Simulation summary

Ga₂In₂Mg (P4/mbm, no. 127) / r²SCAN / mean Bader atomic volume of magnesium: 8.5 Å3 / mean Bader atomic volume of indium: 26.6 Å3 / mean Bader atomic volume of gallium: 24.1 Å3
Tm₂H₄S (R3̄m, no. 166) / r²SCAN / mean Bader atomic volume of thulium: 13.3 Å3 / mean Bader atomic volume of hydrogen: 7.1 Å3 / mean Bader atomic volume of sulfur: 23.0 Å3
C10H12IN3 (P-1) / r²SCAN+rVV10 / mean Bader atomic volume of carbon: 11.0 Å3 / mean Bader atomic volume of hydrogen: 6.5 Å3 / mean Bader atomic volume of nitrogen: 10.8 Å3 / mean Bader atomic volume of iodine: 52.7 Å3
W₂K₄OCl₁₀ (I4/mmm, no. 139) / r²SCAN+U+rVV10 / mean Bader atomic volume of potassium: 21.0 Å3 / mean Bader atomic volume of tungsten: 12.6 Å3 / mean Bader atomic volume of oxygen: 13.6 Å3 / mean Bader atomic volume of chlorine: 30.3 Å3
PaSrK₂Se₄ (P2/m, no. 10) / r²SCAN+rVV10 / mean Bader atomic volume of potassium: 21.9 Å3 / mean Bader atomic volume of strontium: 19.2 Å3 / mean Bader atomic volume of protactinium: 22.0 Å3 / mean Bader atomic volume of selenium: 40.9 Å3
Rb2TcI4Br2 (I4/mmm) / r²SCAN+rVV10 / mean Bader atomic volume of rubidium: 29.6 Å3 / mean Bader atomic volume of technetium: 15.1 Å3 / mean Bader atomic volume of iodine: 45.8 Å3 / mean Bader atomic volume of bromine: 37.2 Å3
NaI·2H2O (P-1) / r²SCAN+rVV10 / mean Bader atomic volume of sodium: 8.9 Å3 / mean Bader atomic volume of oxygen: 20.1 Å3 / mean Bader atomic volume of hydrogen: 2.7 Å3 / mean Bader atomic volume of iodine: 55.0 Å3
ZnY₄C₂S (P6̄m2, no. 187) / r²SCAN / mean Bader atomic volume of yttrium: 15.3 Å3 / mean Bader atomic volume of zinc: 32.6 Å3 / mean Bader atomic volume of carbon: 20.8 Å3 / mean Bader atomic volume of sulfur: 26.6 Å3
Ba2TiGe2O8 (P4bm) / r²SCAN / mean Bader atomic volume of barium: 25.5 Å3 / mean Bader atomic volume of titanium: 7.9 Å3 / mean Bader atomic volume of germanium: 8.4 Å3 / mean Bader atomic volume of oxygen: 16.3 Å3
orthorhombic BaH₄P₂O₈ / r²SCAN / mean Bader atomic volume of barium: 24.5 Å3 / mean Bader atomic volume of hydrogen: 1.4 Å3 / mean Bader atomic volume of phosphorus: 2.9 Å3 / mean Bader atomic volume of oxygen: 17.0 Å3
MgInTe2 (R-3m) / r²SCAN+rVV10 / mean Bader atomic volume of magnesium: 7.1 Å3 / mean Bader atomic volume of indium: 22.5 Å3 / mean Bader atomic volume of tellurium: 41.2 Å3
Cu₃NiO₉P₂ (P2₁/c, no. 14) / r²SCAN+U / mean Bader atomic volume of copper: 10.1 Å3 / mean Bader atomic volume of nickel: 9.1 Å3 / mean Bader atomic volume of phosphorus: 2.7 Å3 / mean Bader atomic volume of oxygen: 12.7 Å3
La2MnAlO6 (P4/mmm) / r²SCAN+U / mean Bader atomic volume of lanthanum: 17.3 Å3 / mean Bader atomic volume of manganese: 6.9 Å3 / mean Bader atomic volume of aluminum: 3.1 Å3 / mean Bader atomic volume of oxygen: 11.6 Å3
Hf5Mn4Pt (P4/mmm) / r²SCAN / mean Bader atomic volume of hafnium: 14.8 Å3 / mean Bader atomic volume of manganese: 17.7 Å3 / mean Bader atomic volume of platinum: 22.6 Å3
Co₂₁Mn₂B₆ (Fm3̄m, no. 225) / r²SCAN / mean Bader atomic volume of manganese: 10.6 Å3 / mean Bader atomic volume of cobalt: 10.3 Å3 / mean Bader atomic volume of boron: 7.4 Å3
Li3Nb4O12 (P1) / r²SCAN / mean Bader atomic volume of lithium: 3.1 Å3 / mean Bader atomic volume of niobium: 9.1 Å3 / mean Bader atomic volume of oxygen: 14.1 Å3
SnAcTlCl₆ (P4₂nm, no. 102) / r²SCAN+rVV10 / mean Bader atomic volume of thallium: 32.1 Å3 / mean Bader atomic volume of actinium: 25.2 Å3 / mean Bader atomic volume of tin: 22.6 Å3 / mean Bader atomic volume of chlorine: 36.6 Å3
Au₂CaBa₂ (P4/mbm, no. 127) / r²SCAN / mean Bader atomic volume of barium: 30.4 Å3 / mean Bader atomic volume of calcium: 27.5 Å3 / mean Bader atomic volume of gold: 41.8 Å3
CrSeS (P6̄m2, no. 187) / r²SCAN+rVV10 / mean Bader atomic volume of chromium: 9.5 Å3 / mean Bader atomic volume of selenium: 24.1 Å3 / mean Bader atomic volume of sulfur: 22.3 Å3
Pr₂SbO₅F (P2₁/c, no. 14) / r²SCAN / mean Bader atomic volume of praseodymium: 16.3 Å3 / mean Bader atomic volume of antimony: 9.0 Å3 / mean Bader atomic volume of oxygen: 13.0 Å3 / mean Bader atomic volume of fluorine: 12.3 Å3
CoVHf (Amm2, no. 38) / r²SCAN / mean Bader atomic volume of hafnium: 14.7 Å3 / mean Bader atomic volume of vanadium: 13.5 Å3 / mean Bader atomic volume of cobalt: 16.1 Å3
In₄RhSc₅ (P4/mmm, no. 123) / r²SCAN / mean Bader atomic volume of scandium: 13.0 Å3 / mean Bader atomic volume of rhodium: 25.2 Å3 / mean Bader atomic volume of indium: 30.4 Å3
C₉H₉N₅O (P1̄, no. 2) / r²SCAN+rVV10 / mean Bader atomic volume of carbon: 9.2 Å3 / mean Bader atomic volume of hydrogen: 5.0 Å3 / mean Bader atomic volume of oxygen: 16.8 Å3 / mean Bader atomic volume of nitrogen: 13.9 Å3
V₂C (Pbcn, no. 60) / r²SCAN / mean Bader atomic volume of vanadium: 10.6 Å3 / mean Bader atomic volume of carbon: 11.2 Å3